First-principles data

formula	symmetry	system	theory	result	measured
Sr6Sb3P	P21/c	-	r2SCAN+rVV10	splitting of the top two valence bands 0.00 eV	-
sodium calcium indium phosphide Na<sub>3</sub>Ca<sub>3</sub>InP<sub>4</sub>	P6<sub>3</sub>mc	-	HSE	optical dielectric constant 6.41; refractive index n 2.53; linear birefringence 0.117; R (below E<sub>g</sub>) 0.188; electronic part of the polarisability (α<sub>el</sub>) 41.3 Å³ per formula unit	-
KTaO3	Pm-3m	+2.4% shear strain between [110] and [001]	PET-OMAD-S (machine-learned potential)	energy relative to the unstrained structure 2.110 meV/atom; shear stress τ 2.235 GPa	-
BeSiS<sub>3</sub>	Pmna	(210)-oriented surface	r²SCAN	valence band maximum below the vacuum level 6.45 eV	-
Zr3PbO	Cmcm	-	r²SCAN	average Bader charge of Zr 1.07 e; average Bader charge of Pb -1.70 e; average Bader charge of O -1.50 e	-
zirconium molybdenum oxide ZrMo<sub>6</sub>O<sub>20</sub>	P-1	-	r²SCAN	calculated minimum direct band gap 2.14 eV	-
manganese gallium silicide Mn<sub>2</sub>GaSi	P4/mmm	-	optPBE-vdW	V/N 12.6 A^3/atom	-
ordered Mg<sub>2.5</sub>Zn<sub>0.5</sub>Cu<sub>2</sub>	P4/mmm	-	GGA-PBEsol	lowest zone-centre optic mode frequency (negative when imaginary) 69.91 cm⁻¹	-
NdAlO3	R-3c	-	HSE06+D3	optical dielectric constant 4.08	-
K2EuO3	C2/c	-	r²SCAN	saturation magnetisation μ_0M_s 0.56 T	-
Y3Cu3Sb4	I-43d	interstitial Cu	DD-RSH-CAM	(+/0) donor level above the valence band 0.42 eV; (+/0) donor level below the conduction band 0.00 eV	-
Sc-Pd-Zn compound Sc<sub>5</sub>Pd<sub>4</sub>Zn	P4/mmm	-	r²SCAN	bulk modulus 111 GPa	-
C2H8Li2N8O8	C2/c	-	r2SCAN+rVV10	electron effective mass in a direction tilted 5 degrees from the perpendicular to the ab plane 10 m_0; electron effective mass at 5° from the a axis 22 m_0	-
B20 PtAl	P213	neutral Pt vacancy, Pt-rich	r²SCAN	unrelaxed defect formation energy 2.40 eV; Δμ<sub>tot</sub> 0.0 μ_B	-
nickel cobalt tin fluoride NiCoSnF<sub>6</sub>	P312	-	HSE	calculated minimum direct band gap 4.57 eV; calculated E<sub>g</sub> (with SOC) 4.56 eV	-
samarium bismuth antimonide Sm<sub>2</sub>BiSb	P-6m2	spin-paired calculation	r²SCAN	V/N 32.8 A^3/atom	-
La-Al compound La<sub>4</sub>Al	I4/m	-	r²SCAN	orbital-resolved DOS at E<sub>F</sub> for La 5d (eV⁻¹ per La atom) 1.02; orbital-resolved DOS at E<sub>F</sub> for La 4f (eV⁻¹ per La atom) 0.13; orbital-resolved DOS at E<sub>F</sub> for Al 3p (eV⁻¹ per Al atom) 0.32	-
strontium tin sulfide Sr<sub>2</sub>SnS<sub>4</sub>	Ama2	nitrogen-for-sulfur substitution, Wyckoff 4b, (x, y, z) = (0.25, 0.07, 0.81)	HSE	(0/-) acceptor level above the valence band 1.52 eV; (0/-) acceptor level below the conduction band 2.09 eV	-
BePb3S4	P-43m	-	DFT-LDA	electronic DOS in a window of about ±0.2 eV centered on the Fermi energy 0.111 states/eV per atom	-
Sr4CdZn	P4/mmm	-	r²SCAN	Cd 4d orbital occupancy per atom 10; mean energy of the filled cadmium 4d states measured from the Fermi level -8.88 eV; Zn 3d orbital occupancy per atom 10; mean energy of the filled zinc 3d states measured from the Fermi level -7.09 eV	-
Na5NbS4Cl2	Amm2	-	r2SCAN+rVV10	E<sub>hull</sub> 42 meV/atom; energy of cohesion 3.83 eV per atom; mass per unit volume 2.27 g/cm3	-
thortveitite-type Mn<sub>2</sub>P<sub>2</sub>O<sub>7</sub>	C2/m	-	r2SCAN+U	shear modulus 52.7 GPa; elastic modulus (E) 139 GPa; Poisson's ratio 0.32; mass per unit volume 3.71 g/cm3; bulk modulus under hydrostatic loading 124 GPa; A^U 0.85	density 3.707 g/cm³
yttrium aluminum oxide Y<sub>4</sub>Al<sub>4</sub>O<sub>11</sub>	Pm	holes	r2SCAN + spin-orbit coupling	thermopower at 600 K for a doping level of 1e+18 cm⁻³ 619 uV/K; thermopower at 600 K for a doping level of 1e+19 cm⁻³ 421 uV/K; thermopower at 600 K for a doping level of 1e+20 cm⁻³ 230 uV/K; thermopower at 600 K for a doping level of 1e+21 cm⁻³ 70 uV/K	-
iron palladium germanide Fe<sub>2</sub>Pd<sub>6</sub>Ge	Fmmm	-	r²SCAN	saturation magnetisation μ_0M_s 0.70 T; DOS spin polarization at E<sub>F</sub> -33 %	-